Computed values

At the r²SCAN level, Zn2SnO4 in Cmmm shows a unit cell volume (Z = 2) of 164.7 Å³.
According to r2SCAN+D3(BJ), PtHfS₄ in P2/m, No. 10 has a unit cell volume (Z = 1) of 123.5 Å³.
According to r²SCAN, TaN₂ in Immm, No. 71 has a unit cell volume (12 atoms) of 147.1 Å³.
At the r²SCAN level, GeN in P2₁/m, No. 11 shows a unit cell volume of 1085 Å³ and a number of formula units Z of 40.
According to SevenNet-0 (machine-learned potential), Zr3TiCo4Ni4Zn4 in I-42m (remark: doubtful: it relaxed to a cell whose proportions differ from the given one's by over 8%) has a unit cell volume of 437.6 Å³ and a number of formula units Z of 2.
At the r²SCAN level, CdPb₅S₆ in C2/m, No. 12 shows a unit cell volume of 615.2 Å³ and a number of formula units Z of 2.
According to LDA, Nb₃ZrC₄ in R3̄m, No. 166 has a unit cell volume (hexagonal axes, 24 atoms) of 269.0 Å³ and a volume per atom of 11.21 Å³.
At the LDA level, WV₂ in P3̄m1, No. 164 shows a unit cell volume of 40.55 Å³ and a number of formula units Z of 1.
At the r²SCAN level, In₁₁Zn₇Ge₇P₂₅ in P1, No. 1 shows a unit cell volume of 1116 Å³, a number of formula units Z of 1 and a volume per atom of 22.32 Å³.
According to optB88-vdW, TlZnAsSe in R3m, No. 160 has a unit cell volume (hexagonal axes) of 334.5 Å³, a number of atoms in the cell of 12 and a volume per atom of 27.87 Å³.
At the revPBE+D3 level, chalcopyrite GaAgTe₂ shows a unit cell volume of 475.7 Å³ and a number of atoms in the cell of 16.
According to HSE, Al₆C₃N₂ in R3̄m, No. 166 has a unit cell volume (hexagonal axes) of 368.6 Å³ and a number of atoms in the cell of 33.